First-principles data

We ran r²SCAN on Sb2Se3 (P-31m) and found that its net magnetic moment is 0.00 μB per formula unit. When Pt1 Sc1 (Cmcm, orthorhombic) is calculated with GGA-PBE, the net magnetic moment is 0.00 μB per formula unit. We ran r²SCAN on Li2 Mn1 Te2 (R3m, rhombohedral) and found that its net magnetic moment is 0.00 μB per formula unit. When Te8 Ti3 V1 (R-3m, rhombohedral) is calculated with vdW-DF-cx, the net magnetic moment is 1.27 μB per formula unit. When Fe3 Hf2 Mn1 (R-3m, rhombohedral) is calculated with HSE06, the net magnetic moment is 7.38 μB per formula unit. We ran r²SCAN on Mn2Fe3Co2Pt (C2/m) (remark: another spin order may be lower) and found that its net magnetic moment is 19.75 μB per formula unit. When Hf1 Na2 S3 (C2/m, monoclinic) is calculated with r²SCAN, the net magnetic moment is 0.00 μB per formula unit. When Au1 Se3 Th4 (I4/mmm, tetragonal) is calculated with r2SCAN+rVV10, the net magnetic moment is 0.00 μB per formula unit. We ran r2SCAN+rVV10 on Hf1 La1 O6 Sb1 (P2/c, monoclinic) and found that its net magnetic moment is 0.00 μB per formula unit. When As1 Cu1 P1 (P21/c, monoclinic) is calculated with GGA-PBEsol, the net magnetic moment is 0.00 μB per formula unit. We ran r²SCAN on Fe2BeSi (P4/mmm) and found that its net magnetic moment is 0.00 μB per formula unit. When LaY (R-3m) is calculated with r²SCAN, the net magnetic moment is 0.00 μB per formula unit. When Fe2 Nb1 O9 Sr3 (P-3m1, trigonal) is calculated with r2SCAN+U, the net magnetic moment is 9.0 μB per formula unit. When Cs1 Eu1 S2 (R-3m, rhombohedral) is calculated with SCAN+rVV10, the net magnetic moment is 6.0 μB per formula unit. When I6 Mg1 Tl4 (Im-3m, cubic) is calculated with r2SCAN+rVV10, the net magnetic moment is 0.00 μB per formula unit. When Ba3 Bi4 Br8 I4 Sr9 (P4/mmm, tetragonal) is calculated with HSE06, the net magnetic moment is 0.00 μB per formula unit.